Computed values

When BaZnCr2O8 in R-3 is calculated with r2SCAN shifted to the HSE06 gap, the direct absorption onset at α = 1 μm⁻¹ is 4.15 eV, the calculated absorption onset energy minus bandgap is 0.04 eV, the direct absorption onset at α = 10 μm⁻¹ is 4.15 eV, the direct optical absorption coefficient α at λ = 589 nm is 0.00 per μm and the maximum theoretical PV efficiency for a 0.5-micrometer-thick absorber (direct absorption only) is 0.0 %.
When Tl2U3O8(IO3)4 in P-1 is calculated with r2SCAN shifted to the HSE06 gap, the direct absorption onset at α = 1 μm⁻¹ is 3.72 eV, the calculated absorption onset energy minus bandgap is 0.04 eV, the direct absorption onset at α = 10 μm⁻¹ is 4.47 eV, the direct optical absorption coefficient α at λ = 589 nm is 0.00 per μm and the maximum theoretical PV efficiency for a 0.5-micrometer-thick absorber (direct absorption only) is 0.5 %.
We ran r2SCAN shifted to the HSE06 gap on In2Cs2As2O7 in Imm2 and found that its direct absorption onset at α = 1 μm⁻¹ is 4.16 eV, its calculated absorption onset energy minus bandgap is 0.13 eV, its direct absorption onset at α = 10 μm⁻¹ is 4.56 eV, its direct optical absorption coefficient α at λ = 589 nm is 0.00 per μm and its maximum theoretical PV efficiency for a 0.5-micrometer-thick absorber (direct absorption only) is 0.0 %.
We ran r2SCAN shifted to the HSE06 gap on CdPbSrO2Cl2 in Cm and found that its direct absorption onset at α = 1 μm⁻¹ is 4.01 eV, its calculated absorption onset energy minus bandgap is 0.02 eV, its direct absorption onset at α = 10 μm⁻¹ is 4.83 eV, its direct optical absorption coefficient α at λ = 589 nm is 0.00 per μm and its maximum theoretical PV efficiency for a 0.5-micrometer-thick absorber (direct absorption only) is 0.0 %.
When SrSeO3 (strontium selenite) in P1 is calculated with r2SCAN shifted to the HSE06 gap, the direct absorption onset at α = 1 μm⁻¹ is 5.88 eV, the calculated absorption onset energy minus bandgap is 0.08 eV, the direct absorption onset at α = 10 μm⁻¹ is 6.30 eV, the direct optical absorption coefficient α at λ = 589 nm is 0.00 per μm and the maximum theoretical PV efficiency for a 0.5-micrometer-thick absorber (direct absorption only) is 0.0 %.
We ran r2SCAN+rVV10 shifted to the HSE06 gap on SnAu2K2S4 in P-1 and found that its direct absorption onset at α = 1 μm⁻¹ is 3.14 eV, its calculated absorption onset energy minus bandgap is 0.47 eV, its direct absorption onset at α = 10 μm⁻¹ is 3.54 eV, its direct optical absorption coefficient α at λ = 589 nm is 0.00 per μm and its maximum theoretical PV efficiency for a 0.5-micrometer-thick absorber (direct absorption only) is 3.0 %.
When MnZnSi2O6 in C2/c is calculated with r2SCAN+U shifted to the HSE06 gap, the direct absorption onset at α = 1 μm⁻¹ is 5.45 eV, the calculated absorption onset energy minus bandgap is 1.45 eV, the direct absorption onset at α = 10 μm⁻¹ is 7.04 eV, the direct optical absorption coefficient α at λ = 589 nm is 0.00 per μm and the maximum theoretical PV efficiency for a 0.5-micrometer-thick absorber (direct absorption only) is 0.0 %.
When NiTl2Cl2F2 in C2/m is calculated with r2SCAN+U+rVV10 shifted to the HSE06 gap, the direct absorption onset at α = 1 μm⁻¹ is 4.29 eV, the calculated absorption onset energy minus bandgap is 0.24 eV, the direct absorption onset at α = 10 μm⁻¹ is 4.71 eV, the direct optical absorption coefficient α at λ = 589 nm is 0.00 per μm and the maximum theoretical PV efficiency for a 0.5-micrometer-thick absorber (direct absorption only) is 0.0 %.
When C4H4N8O2 in P21/c is calculated with r2SCAN+rVV10 shifted to the HSE06 gap, the direct absorption onset at α = 1 μm⁻¹ is 3.44 eV, the calculated absorption onset energy minus bandgap is 0.13 eV, the direct absorption onset at α = 10 μm⁻¹ is 3.47 eV, the direct optical absorption coefficient α at λ = 589 nm is 0.00 per μm and the maximum theoretical PV efficiency for a 0.5-micrometer-thick absorber (direct absorption only) is 1.4 %.
When Al(NO3)(SeO4)·7H2O in P-1 is calculated with r2SCAN+rVV10 shifted to the HSE06 gap, the direct absorption onset at α = 1 μm⁻¹ is 6.74 eV, the calculated absorption onset energy minus bandgap is 0.83 eV, the direct absorption onset at α = 10 μm⁻¹ is 6.79 eV, the direct optical absorption coefficient α at λ = 589 nm is 0.00 per μm and the maximum theoretical PV efficiency for a 0.5-micrometer-thick absorber (direct absorption only) is 0.0 %.
When Hf2O(AsO4)2 in C2/m is calculated with r2SCAN shifted to the HSE06 gap, the direct absorption onset at α = 1 μm⁻¹ is 6.90 eV, the calculated absorption onset energy minus bandgap is 0.60 eV, the direct absorption onset at α = 10 μm⁻¹ is 7.17 eV, the direct optical absorption coefficient α at λ = 589 nm is 0.00 per μm and the maximum theoretical PV efficiency for a 0.5-micrometer-thick absorber (direct absorption only) is 0.0 %.
When C20H20AgF6N4Sb in I-4 is calculated with r2SCAN+rVV10 shifted to the HSE06 gap, the direct absorption onset at α = 1 μm⁻¹ is 4.36 eV, the calculated absorption onset energy minus bandgap is 0.29 eV, the direct absorption onset at α = 10 μm⁻¹ is 4.69 eV, the direct optical absorption coefficient α at λ = 589 nm is 0.00 per μm and the maximum theoretical PV efficiency for a 0.5-micrometer-thick absorber (direct absorption only) is 0.0 %.
We ran r2SCAN+rVV10 shifted to the HSE06 gap on InLa2Rb3S6 in C2/m and found that its direct absorption onset at α = 1 μm⁻¹ is 3.06 eV, its calculated absorption onset energy minus bandgap is 0.10 eV, its direct absorption onset at α = 10 μm⁻¹ is 3.27 eV, its direct optical absorption coefficient α at λ = 589 nm is 0.00 per μm and its maximum theoretical PV efficiency for a 0.5-micrometer-thick absorber (direct absorption only) is 3.8 %.
We ran r2SCAN+rVV10 shifted to the HSE06 gap on C11H6F5NO2 in P-1 and found that its direct absorption onset at α = 1 μm⁻¹ is 3.73 eV, its calculated absorption onset energy minus bandgap is 0.19 eV, its direct absorption onset at α = 10 μm⁻¹ is 3.79 eV, its direct optical absorption coefficient α at λ = 589 nm is 0.00 per μm and its maximum theoretical PV efficiency for a 0.5-micrometer-thick absorber (direct absorption only) is 0.6 %.
When C12H12F5NO4Ti in P-1 is calculated with r2SCAN+rVV10 shifted to the HSE06 gap, the direct absorption onset at α = 1 μm⁻¹ is 4.19 eV, the calculated absorption onset energy minus bandgap is 0.07 eV, the direct absorption onset at α = 10 μm⁻¹ is 4.53 eV, the direct optical absorption coefficient α at λ = 589 nm is 0.00 per μm and the maximum theoretical PV efficiency for a 0.5-micrometer-thick absorber (direct absorption only) is 0.0 %.
We ran r2SCAN+U shifted to the HSE06 gap on CrAgLi2Cl6 in R3 and found that its direct absorption onset at α = 1 μm⁻¹ is 3.25 eV, its calculated absorption onset energy minus bandgap is 0.10 eV, its direct absorption onset at α = 10 μm⁻¹ is 3.32 eV, its direct optical absorption coefficient α at λ = 589 nm is 0.00 per μm and its maximum theoretical PV efficiency for a 0.5-micrometer-thick absorber (direct absorption only) is 2.3 %.
When C3H5Cl3MnN2 in C2/c is calculated with r2SCAN+rVV10 shifted to the HSE06 gap, the direct absorption onset at α = 1 μm⁻¹ is 4.84 eV, the calculated absorption onset energy minus bandgap is 0.37 eV, the direct absorption onset at α = 10 μm⁻¹ is 6.46 eV, the direct optical absorption coefficient α at λ = 589 nm is 0.00 per μm and the maximum theoretical PV efficiency for a 0.5-micrometer-thick absorber (direct absorption only) is 0.0 %.
When CaSn2O10P2 in Fddd is calculated with r2SCAN shifted to the HSE06 gap, the direct absorption onset at α = 1 μm⁻¹ is 4.81 eV, the calculated absorption onset energy minus bandgap is 0.37 eV, the direct absorption onset at α = 10 μm⁻¹ is 6.62 eV, the direct optical absorption coefficient α at λ = 589 nm is 0.00 per μm and the maximum theoretical PV efficiency for a 0.5-micrometer-thick absorber (direct absorption only) is 0.0 %.
We ran r2SCAN shifted to the HSE06 gap on SrCa6O(PO4)4 in R-3m and found that its direct absorption onset at α = 1 μm⁻¹ is 6.08 eV, its calculated absorption onset energy minus bandgap is 0.13 eV, its direct absorption onset at α = 10 μm⁻¹ is 7.54 eV, its direct optical absorption coefficient α at λ = 589 nm is 0.00 per μm and its maximum theoretical PV efficiency for a 0.5-micrometer-thick absorber (direct absorption only) is 0.0 %.
When BaCe(PO4)2 (barium cerium(IV) phosphate) in C2/c is calculated with r2SCAN shifted to the HSE06 gap, the direct absorption onset at α = 1 μm⁻¹ is 3.19 eV, the calculated absorption onset energy minus bandgap is 0.08 eV, the direct absorption onset at α = 10 μm⁻¹ is 3.35 eV, the direct optical absorption coefficient α at λ = 589 nm is 0.00 per μm and the maximum theoretical PV efficiency for a 0.5-micrometer-thick absorber (direct absorption only) is 2.9 %.
We ran r2SCAN shifted to the HSE06 gap on CeRb3F7 in Cm and found that its direct absorption onset at α = 1 μm⁻¹ is 5.18 eV, its calculated absorption onset energy minus bandgap is 0.00 eV, its direct absorption onset at α = 10 μm⁻¹ is 5.33 eV, its direct optical absorption coefficient α at λ = 589 nm is 0.00 per μm and its maximum theoretical PV efficiency for a 0.5-micrometer-thick absorber (direct absorption only) is 0.0 %.
We ran r2SCAN shifted to the HSE06 gap on Pd(SeO3)2 in P21/c and found that its direct absorption onset at α = 1 μm⁻¹ is 3.00 eV, its calculated absorption onset energy minus bandgap is 0.17 eV, its direct absorption onset at α = 10 μm⁻¹ is 3.29 eV, its direct optical absorption coefficient α at λ = 589 nm is 0.00 per μm and its maximum theoretical PV efficiency for a 0.5-micrometer-thick absorber (direct absorption only) is 4.6 %.
We ran r2SCAN shifted to the HSE06 gap on HgCdSe4C4N4 in I-4 and found that its direct absorption onset at α = 1 μm⁻¹ is 3.54 eV, its calculated absorption onset energy minus bandgap is 0.29 eV, its direct absorption onset at α = 10 μm⁻¹ is 3.65 eV, its direct optical absorption coefficient α at λ = 589 nm is 0.00 per μm and its maximum theoretical PV efficiency for a 0.5-micrometer-thick absorber (direct absorption only) is 1.1 %.
We ran r2SCAN+rVV10 shifted to the HSE06 gap on Sn3Na2Br8 in C2/m and found that its direct absorption onset at α = 1 μm⁻¹ is 3.23 eV, its calculated absorption onset energy minus bandgap is 0.11 eV, its direct absorption onset at α = 10 μm⁻¹ is 3.61 eV, its direct optical absorption coefficient α at λ = 589 nm is 0.00 per μm and its maximum theoretical PV efficiency for a 0.5-micrometer-thick absorber (direct absorption only) is 2.6 %.